DFT results

r2SCAN+rVV10 run on tetragonal FePt(001) grown on tetragonal LaCuOS(001) finished: shortest interatomic distance across the interface = 2.45 angstrom, interface dipole potential step ΔV = 0.50 eV
r2SCAN+rVV10 run on Fm-3m Pb(100) on I41/a HfGeO4(001) finished: shortest interatomic distance across the interface = 2.98 angstrom, interface dipole potential step ΔV = 0.08 eV
r2SCAN+rVV10 run on cubic Cu₃NbSe₄(110) grown on tetragonal InGaSb₂(100) [zincblende (110)] finished: shortest interatomic distance across the interface = 2.47 angstrom
r2SCAN+rVV10 run on cubic CoSi(100) grown on tetragonal SrHCl(001) finished: shortest interatomic distance across the interface = 2.53 angstrom, interface dipole potential step ΔV = 0.67 eV
r2SCAN+rVV10 run on cubic TiC(100) grown on γ-AgI(100) finished: shortest interatomic distance across the interface = 2.20 angstrom, interface dipole potential step ΔV = -0.905 eV
r2SCAN+rVV10 run on body-centered tetragonal In(110) grown on cubic LaAlO₃(100) finished: shortest interatomic distance across the interface = 2.20 angstrom, interface dipole potential step ΔV = 1.31 eV
r2SCAN+rVV10 run on cubic FeNi₃(100) grown on orthorhombic GeAsSe(001) finished: shortest interatomic distance across the interface = 2.30 angstrom, interface dipole potential step ΔV = -0.51 eV
r2SCAN+rVV10 run on fcc Al(110) grown on trigonal La₂O₃(01-11) finished: shortest interatomic distance across the interface = 1.81 angstrom, interface dipole potential step ΔV = 2.03 eV
r2SCAN+rVV10 run on bcc Ta(110) grown on tetragonal Ba₃TiS₅(001) finished: shortest interatomic distance across the interface = 2.49 angstrom, interface dipole potential step ΔV = 0.998 eV
r2SCAN+rVV10 run on hexagonal Zr(0001) grown on orthorhombic As₂O₅(101) finished: shortest interatomic distance across the interface = 2.00 angstrom, interface dipole potential step ΔV = -1.49 eV
r2SCAN+rVV10 run on fcc Au(110) grown on monoclinic Sc₂Si₂O₇(010) finished: shortest interatomic distance across the interface = 2.34 angstrom, interface dipole potential step ΔV = 1.14 eV
r2SCAN+rVV10 run on TaN(11-20) (P-62m) grown on bcc Mo(100), coincidence cell 3 finished: shortest interatomic distance across the interface = 2.01 angstrom
r2SCAN+rVV10 run on tetragonal HfSiS(001) grown on cubic Bi₄Si₃O₁₂(100) finished: shortest interatomic distance across the interface = 1.98 angstrom
r2SCAN+rVV10 run on cubic In₂O₃(100) grown on tetragonal Ca₂ZnN₂(001) finished: shortest interatomic distance across the interface = 2.05 angstrom
r2SCAN+rVV10 run on body-centered tetragonal In(101) grown on trigonal Te(10-10) finished: shortest interatomic distance across the interface = 2.89 angstrom, interface dipole potential step ΔV = -0.871 eV
r2SCAN+rVV10 run on L10 NbIr(101) grown on ilmenite-type CaSnO₃(0001) finished: shortest interatomic distance across the interface = 2.32 angstrom, interface dipole potential step ΔV = 4.11 eV